Simulation summary

CaCo₃SnGe (space group P-6m2, no. 187)
functional: PET-OMat-S (machine-learned potential)
volume per atom: 16 Å³/atom

Zr₂Ni₉Zn (space group P4/mmm, no. 123)
functional: r²SCAN
volume per atom: 12 Å³/atom